TiCr3C2N2 in C2/m
functional: PBEsol+DMFT
Sommerfeld constant: 10.144 mJ/(mol K²)

CsRuO3 in R-3m
functional: PBEsol+DMFT
Sommerfeld constant: 7.035 mJ/(mol K²)

TiNbO4 in I-4m2, under uniaxial strain of -1% in the [001] direction
functional: PBEsol+DMFT
Sommerfeld constant: 58.596 mJ/(mol K²)

Y2PtNi in P4/mmm
functional: PBEsol+DMFT
Sommerfeld constant: 6.976 mJ/(mol K²)

RuAgCo2Al4 in I4/mmm
functional: PBEsol+DMFT
Sommerfeld constant: 9.304 mJ/(mol K²)

VPdGa in P-62m
functional: PBEsol+DMFT
Sommerfeld constant: 27.591 mJ/(mol K²)

Ti2PtAl3 in P63/mmc, biaxially strained by +3% in the (0001) plane
functional: PBEsol+DMFT
Sommerfeld constant: 21.948 mJ/(mol K²)

LaNi2B2C in I4/mmm
functional: PBEsol+DMFT
Sommerfeld constant: 5.652 mJ/(mol K²)